DFT results

Cs2UCl5F [Cm]
functional: r²SCAN+U
E_form: -2.50 eV per atom

AsScTe3 [R3m, No. 160]
functional: HSE06+D3
E_form: -0.71 eV per atom

In3PbRu2 [Pmma, No. 51]
functional: MACE-MPA-0 (machine-learned potential)
E_form: 0.05 eV per atom

Mo5N4 [Pmm2, No. 25]
functional: DFT (r2SCAN)
E_form: -0.44 eV per atom

Be4HgSe5 [Cc, No. 9]
functional: r²SCAN+rVV10
E_form: -0.76 eV per atom

Fe2MoRu [P4/mmm, No. 123]
functional: revTPSS
remark: not the ground state; doubtful
E_form: 0.11 eV per atom

AgGaHg2S3Se [Cm, No. 8]
functional: DFT-PBEsol
E_form: -0.35 eV per atom

CdFeLa2O6 [R-3, No. 148]
functional: DFT-PBEsol
remark: doubtful
E_form: -2.38 eV per atom

BiCu3O6 [Cmmm, No. 65]
functional: DFT (r2SCAN)
E_form: -0.72 eV per atom

InScSe2 [R-3m, No. 166]
functional: r²SCAN+rVV10
E_form: -1.36 eV per atom

MgMn2Au3 [P4/mmm]
functional: DFT (LDA)
remark: not the ground state; doubtful: it includes the strain energy of another functional's geometry
E_form: 0.03 eV per atom

Ca4FNa2NbO17Si4Zr [P21, No. 4]
functional: DFT (r2SCAN)
E_form: -3.23 eV per atom